Simulation summary

Crystal & Symmetry & Theory & Remark & Total spin moment per formula unit [μB] \\
\hline
Pt3In7 & Im-3m & DFT (r2SCAN) & - & 0.00 \\
LiNpSn2Cl8 & P-1 & r²SCAN+U & - & 4.00 \\
rubidium nickel chromium oxide Rb4NiCr2O6 & No. 12 & DFT (r2SCAN) & - & 0.00 \\
LaCoO3 & P21/m & r²SCAN+U & - & 0.00 \\
niobium vanadium iridium oxide NbVIr2O8 & No. 71 & DFT-LDA & - & 0.00 \\
NiSn4 intermetallic & No. 141 & DFT (r2SCAN) & - & 0.00 \\
MnCo2PtNi4 intermetallic & No. 115 & DFT (PBEsol) & another spin order may be lower & 8.53 \\
Hg2PI & No. 62 & HSE06+D3 & - & 0.00 \\
sodium copper silver arsenide Na4CuAgAs2 & No. 12 & DFT (r2SCAN) & - & 0.00 \\
uranium platinum silicide UPt2Si & No. 62 & DFT (r2SCAN) & - & 0.00 \\
scandium ruthenium nitride ScRuN & No. 123 & DFT (r2SCAN) & - & 0.00 \\
lithium copper oxide LiCuO2 & No. 12 & DFT (PBEsol) & - & 0.00 \\
In2BF5 & No. 2 & DFT (r2SCAN) & - & 0.00 \\
technetium osmium carbide Tc2OsC & No. 187 & DFT (r2SCAN) & - & 0.00 \\
magnesium selenide MgSe & No. 87 & r²SCAN+rVV10 & - & 0.00 \\
strontianite (SrCO3) & No. 62 & r²SCAN+rVV10 & - & 0.00 \\
CaCu4P2 & R-3m & r²SCAN+rVV10 & - & 0.00 \\
Sn11ReO24 & Pmmm & DFT (r2SCAN) & - & 0.00 \\
CdCrSe2 & Cm & DFT (r2SCAN) & the magnetic order is undecided & 4.0 \\
Ca2NiB2N2 & P-4m2 & DFT (PBE) & - & 0.00 \\
Co2Ni3Cu2 intermetallic & No. 160 & AM05 & another spin order may be lower & 5.08 \\
lithium scandium vanadium oxide LiScV2O7 & No. 5 & PBE+U & - & 0.00 \\
Zr3Ti2Pt3 intermetallic & No. 193 & DFT (r2SCAN) & - & 0.00 \\
molybdenum aluminum boride MoAlB4 & No. 191 & DFT (r2SCAN) & - & 0.00 \\